At the r2SCAN + spin-orbit coupling level, CuAg$_2$PO$_4$ (#1) (remark: The undoped crystal's own electrons and holes change the coefficient by 10 μV/K or more up to 10¹⁹ per cm³ at 600 K and up to 10²⁰ at 900 K, and the second set's often at heavier doping and lower temperature too. Those values, of which some even have their sign reversed, hang on the gap, and on giving electrons and holes the same relaxation time. r2SCAN usually makes a gap too narrow. HSE06 gives these bands a gap of 1.60 eV) shows a Seebeck coefficient at zero doping and T = 600 K of -372 uV/K and a Seebeck coefficient at zero doping and T = 900 K of -289 uV/K.
At the r2SCAN + spin-orbit coupling level, RbTlO2 (R-3m) (remark: The undoped crystal's own electrons and holes change the coefficient by 10 μV/K or more up to 10¹⁸ per cm³ at 900 K, and the second set's often at heavier doping and lower temperature too. Those values hang on the gap, and on giving electrons and holes the same relaxation time. r2SCAN usually makes a gap too narrow. HSE06 gives these bands a gap of 2.02 eV) shows a thermopower S (undoped, a direction, 900 K) of -543 uV/K and a thermopower S (undoped, c direction, 900 K) of -590 uV/K.
At the r2SCAN + spin-orbit coupling level, CdZnTeSe (R3m) shows a Seebeck coefficient at zero doping and T = 600 K of -512 uV/K and a Seebeck coefficient at zero doping and T = 900 K of -360 uV/K.
At the HSE06 + spin-orbit coupling level, BaZn2P2 (I4/mmm) shows a thermopower S (undoped, a direction, 300 K) of -656 uV/K, a thermopower S (undoped, a direction, 600 K) of -369 uV/K, a thermopower S (undoped, a direction, 900 K) of -245 uV/K, a thermopower S (undoped, c direction, 300 K) of 816 uV/K, a thermopower S (undoped, c direction, 600 K) of 441 uV/K and a thermopower S (undoped, c direction, 900 K) of 302 uV/K.
At the r2SCAN + spin-orbit coupling level, ErWC2 (Pnma) (remark: The undoped crystal's own electrons and holes change the coefficient by 10 μV/K or more up to 10²¹ per cm³ at 300 K, up to 10²¹ at 600 K and up to 10²¹ at 900 K, and the second set's often at heavier doping and lower temperature too. Those values, of which some even have their sign reversed, hang on the overlap, and on giving electrons and holes the same relaxation time. r2SCAN can close a real gap) shows a thermopower S (undoped, c direction, 300 K) of -12 uV/K, a thermopower S (undoped, c direction, 600 K) of -24 uV/K and a thermopower S (undoped, c direction, 900 K) of -37 uV/K.
According to HSE06 + spin-orbit coupling, In$_4$MgCaS$_8$ (#160) has a thermopower S (undoped, a direction, 900 K) of -760 uV/K and a thermopower S (undoped, c direction, 900 K) of -775 uV/K.
At the HSE06 + spin-orbit coupling level, Au$_2$SeS (#8) shows a S (undoped, highest-σ direction, 300 K) of -238 uV/K, a S (undoped, highest-σ direction, 600 K) of -169 uV/K, a S (undoped, highest-σ direction, 900 K) of -135 uV/K, an intrinsic S at room temperature along the principal axis with the second-largest σ of -551 uV/K, an intrinsic S at T = 600 K along the principal axis with the second-largest σ of -300 uV/K and an intrinsic S at T = 900 K along the principal axis with the second-largest σ of -217 uV/K.
According to r2SCAN + spin-orbit coupling, Cu2HgSnTe2S2 (Fmm2) (remark: The undoped crystal's own electrons and holes change the coefficient by 10 μV/K or more up to 10²⁰ per cm³ at 300 K, up to 10²⁰ at 600 K and up to 10²¹ at 900 K, and the second set's often at heavier doping and lower temperature too. Those values, of which some even have their sign reversed, hang on the overlap, and on giving electrons and holes the same relaxation time. r2SCAN can close a real gap. HSE06 gives these bands a gap of 0.23 eV) has a thermopower S (undoped, c direction, 300 K) of 12 uV/K, a thermopower S (undoped, c direction, 600 K) of -10 uV/K and a thermopower S (undoped, c direction, 900 K) of -33 uV/K.
According to HSE06 + spin-orbit coupling, LaAgSnTe3 (P21/m) has a Seebeck coefficient at zero doping and T = 600 K of 336 uV/K and a Seebeck coefficient at zero doping and T = 900 K of 199 uV/K.
At the HSE06 + spin-orbit coupling level, Ag$_3$CsS$_2$ (#12) shows a Seebeck coefficient at zero doping and T = 900 K of -394 uV/K.
At the r2SCAN + spin-orbit coupling level, Sb$_4$Se$_3$S$_3$ (#26) (remark: The undoped crystal's own electrons and holes change the coefficient by 10 μV/K or more up to 10¹⁸ per cm³ at 900 K, and the second set's often at heavier doping and lower temperature too. Those values hang on the gap, and on giving electrons and holes the same relaxation time. r2SCAN usually makes a gap too narrow. HSE06 gives these bands a gap of 1.40 eV) shows a Seebeck coefficient at zero doping and T = 600 K of -536 uV/K and a Seebeck coefficient at zero doping and T = 900 K of -376 uV/K.
According to HSE06 + spin-orbit coupling, Sr$_3$Si$_2$As$_4$ (#15) has a Seebeck coefficient at zero doping and T = 900 K of -470 uV/K.
According to HSE06 + spin-orbit coupling, BiSb$_3$S$_6$ (#11) has a Seebeck coefficient at zero doping and T = 600 K of -637 uV/K and a Seebeck coefficient at zero doping and T = 900 K of -387 uV/K.
At the HSE06 + spin-orbit coupling level, ScSb$_3$S$_6$ (#11) shows a Seebeck coefficient at zero doping and T = 900 K of -187 uV/K.
At the HSE06 + spin-orbit coupling level, HgAg$_2$SiSe$_2$S$_2$ (#42) shows a thermopower S (undoped, a direction, 600 K) of -237 uV/K, a thermopower S (undoped, a direction, 900 K) of -155 uV/K, an intrinsic b-axis thermopower at 600 K of -752 uV/K, an intrinsic b-axis thermopower at 900 K of -532 uV/K, a thermopower S (undoped, c direction, 600 K) of -932 uV/K and a thermopower S (undoped, c direction, 900 K) of -619 uV/K.
According to HSE06 + spin-orbit coupling, TiHf$_2$Mg$_3$N$_6$ (#12) has a Seebeck coefficient at zero doping and T = 900 K of -330 uV/K.
According to r2SCAN + spin-orbit coupling, Bi$_2$CdSr (#139) (remark: The undoped crystal's own electrons and holes change the coefficient by 10 μV/K or more up to 10²⁰ per cm³ at 300 K, up to 10²¹ at 600 K and up to 10²¹ at 900 K, and the second set's often at heavier doping and lower temperature too. Those values, of which some even have their sign reversed, hang on the overlap, and on giving electrons and holes the same relaxation time. r2SCAN can close a real gap. HSE06 gives these bands no gap) has a Seebeck coefficient at zero doping and T = 300 K of -90 uV/K, a Seebeck coefficient at zero doping and T = 600 K of -85 uV/K and a Seebeck coefficient at zero doping and T = 900 K of -75 uV/K.
According to r2SCAN + spin-orbit coupling, WYN$_3$ (#40) has a thermopower S (undoped, a direction, 900 K) of 66 uV/K, an intrinsic b-axis thermopower at 900 K of 960 uV/K and a thermopower S (undoped, c direction, 900 K) of -1028 uV/K.
At the HSE06 + spin-orbit coupling level, CdAg$_2$SiTe$_2$Se$_2$ (#5) shows a S (undoped, highest-σ direction, 600 K) of -670 uV/K, a S (undoped, highest-σ direction, 900 K) of -431 uV/K, an intrinsic S at T = 600 K along the principal axis with the second-largest σ of -668 uV/K, an intrinsic S at T = 900 K along the principal axis with the second-largest σ of -456 uV/K, a zero-doping Seebeck coefficient at 600 K in the third most conductive principal direction of -773 uV/K and a zero-doping Seebeck coefficient at 900 K in the third most conductive principal direction of -504 uV/K.
According to HSE06 + spin-orbit coupling, InAgBaSe$_3$ (#11) has a Seebeck coefficient at zero doping and T = 900 K of -495 uV/K.
At the r2SCAN + spin-orbit coupling level, Cu$_2$SrSiSe$_4$ (#23) (remark: The undoped crystal's own electrons and holes change the coefficient by 10 μV/K or more up to 10¹⁸ per cm³ at 900 K, and the second set's often at heavier doping and lower temperature too. Those values hang on the gap, and on giving electrons and holes the same relaxation time. r2SCAN usually makes a gap too narrow. HSE06 gives these bands a gap of 1.31 eV) shows a Seebeck coefficient at zero doping and T = 300 K of -60 uV/K, a Seebeck coefficient at zero doping and T = 600 K of -40 uV/K and a Seebeck coefficient at zero doping and T = 900 K of -36 uV/K.
At the r2SCAN + spin-orbit coupling level, ScBi$_3$Se$_6$ (#11) (remark: The undoped crystal's own electrons and holes change the coefficient by 10 μV/K or more up to 10¹⁹ per cm³ at 600 K and up to 10²⁰ at 900 K, and the second set's often at heavier doping and lower temperature too. Those values, of which some even have their sign reversed, hang on the gap, and on giving electrons and holes the same relaxation time. r2SCAN usually makes a gap too narrow. HSE06 gives these bands a gap of 0.56 eV) shows a Seebeck coefficient at zero doping and T = 300 K of -222 uV/K, a Seebeck coefficient at zero doping and T = 600 K of -142 uV/K and a Seebeck coefficient at zero doping and T = 900 K of -103 uV/K.
At the HSE06 + spin-orbit coupling level, ZnCd$_2$Hg$_2$Se$_5$ (#119) shows a Seebeck coefficient at zero doping and T = 600 K of -477 uV/K and a Seebeck coefficient at zero doping and T = 900 K of -321 uV/K.
At the HSE06 + spin-orbit coupling level, SrAg2SnS4 (I222) shows a thermopower S (undoped, a direction, 600 K) of -258 uV/K, a thermopower S (undoped, a direction, 900 K) of -175 uV/K, an intrinsic b-axis thermopower at 600 K of 69 uV/K, an intrinsic b-axis thermopower at 900 K of 84 uV/K, a thermopower S (undoped, c direction, 600 K) of -396 uV/K and a thermopower S (undoped, c direction, 900 K) of -273 uV/K.
According to r2SCAN + spin-orbit coupling, BPSe$_4$ (#82) has a Seebeck coefficient at zero doping and T = 900 K of 86 uV/K.
According to HSE06 + spin-orbit coupling, ScAgSrSe$_3$ (#11) has a S (undoped, highest-σ direction, 900 K) of 36 uV/K, an intrinsic S at T = 900 K along the principal axis with the second-largest σ of -601 uV/K and a zero-doping Seebeck coefficient at 900 K in the third most conductive principal direction of 132 uV/K.
At the r2SCAN + spin-orbit coupling level, GaSc$_3$C (#221) (remark: The undoped crystal's own electrons and holes change the coefficient by 10 μV/K or more up to 10²⁰ per cm³ at 300 K, up to 10²⁰ at 600 K and up to 10²¹ at 900 K, and the second set's often at heavier doping and lower temperature too. Those values, of which some even have their sign reversed, hang on the overlap, and on giving electrons and holes the same relaxation time. r2SCAN can close a real gap. HSE06 gives these bands no gap) shows a Seebeck coefficient at zero doping and T = 300 K of -34 uV/K, a Seebeck coefficient at zero doping and T = 600 K of -22 uV/K and a Seebeck coefficient at zero doping and T = 900 K of -10 uV/K.
At the r2SCAN + spin-orbit coupling level, Cd$_2$HgS$_3$ (#36) (remark: The undoped crystal's own electrons and holes change the coefficient by 10 μV/K or more up to 10¹⁸ per cm³ at 900 K, and the second set's often at heavier doping and lower temperature too. Those values hang on the gap, and on giving electrons and holes the same relaxation time. r2SCAN usually makes a gap too narrow. HSE06 gives these bands a gap of 1.60 eV) shows a thermopower S (undoped, a direction, 600 K) of -652 uV/K, a thermopower S (undoped, a direction, 900 K) of -423 uV/K, an intrinsic b-axis thermopower at 600 K of -651 uV/K, an intrinsic b-axis thermopower at 900 K of -421 uV/K, a thermopower S (undoped, c direction, 600 K) of -696 uV/K and a thermopower S (undoped, c direction, 900 K) of -445 uV/K.
According to r2SCAN + spin-orbit coupling, Ga$_2$CaBa$_2$As$_4$ (#12) (remark: The undoped crystal's own electrons and holes change the coefficient by 10 μV/K or more up to 10¹⁸ per cm³ at 300 K, up to 10²⁰ at 600 K and up to 10²⁰ at 900 K, and the second set's often at heavier doping and lower temperature too. Those values, of which some even have their sign reversed, hang on the gap, and on giving electrons and holes the same relaxation time. r2SCAN usually makes a gap too narrow. HSE06 gives these bands a gap of 0.52 eV) has a S (undoped, highest-σ direction, 300 K) of -420 uV/K, a S (undoped, highest-σ direction, 600 K) of -265 uV/K, a S (undoped, highest-σ direction, 900 K) of -208 uV/K, an intrinsic S at room temperature along the principal axis with the second-largest σ of 304 uV/K, an intrinsic S at T = 600 K along the principal axis with the second-largest σ of 289 uV/K and an intrinsic S at T = 900 K along the principal axis with the second-largest σ of 279 uV/K.
According to r2SCAN + spin-orbit coupling, Bi$_2$Ba$_2$O$_7$ (#74) (remark: The undoped crystal's own electrons and holes change the coefficient by 10 μV/K or more up to 10¹⁸ per cm³ at 600 K and up to 10²⁰ at 900 K, and the second set's often at heavier doping and lower temperature too. Those values, of which some even have their sign reversed, hang on the gap, and on giving electrons and holes the same relaxation time. r2SCAN usually makes a gap too narrow. HSE06 gives these bands a gap of 1.47 eV) has a thermopower S (undoped, a direction, 600 K) of -528 uV/K, a thermopower S (undoped, a direction, 900 K) of -376 uV/K, an intrinsic b-axis thermopower at 600 K of -461 uV/K, an intrinsic b-axis thermopower at 900 K of -337 uV/K, a thermopower S (undoped, c direction, 600 K) of -253 uV/K and a thermopower S (undoped, c direction, 900 K) of -190 uV/K.
At the r2SCAN + spin-orbit coupling level, AgSbS (Pnma) (remark: The undoped crystal's own electrons and holes change the coefficient by 10 μV/K or more up to 10¹⁸ per cm³ at 300 K, up to 10¹⁹ at 600 K and up to 10²⁰ at 900 K, and the second set's often at heavier doping and lower temperature too. Those values, of which some even have their sign reversed, hang on the gap, and on giving electrons and holes the same relaxation time. r2SCAN usually makes a gap too narrow) shows a thermopower S (undoped, a direction, 300 K) of 185 uV/K, a thermopower S (undoped, a direction, 600 K) of 155 uV/K, a thermopower S (undoped, a direction, 900 K) of 128 uV/K, an intrinsic b-axis thermopower at 600 K of -110 uV/K and an intrinsic b-axis thermopower at 900 K of -138 uV/K.
According to r2SCAN + spin-orbit coupling, 1T-ZrS2 (P-3m1) (remark: The undoped crystal's own electrons and holes change the coefficient by 10 μV/K or more up to 10¹⁸ per cm³ at 900 K, and the second set's often at heavier doping and lower temperature too. Those values hang on the gap, and on giving electrons and holes the same relaxation time. r2SCAN usually makes a gap too narrow. HSE06 gives these bands a gap of 1.66 eV) has a Seebeck coefficient at zero doping and T = 600 K of -67 uV/K and a Seebeck coefficient at zero doping and T = 900 K of -55 uV/K.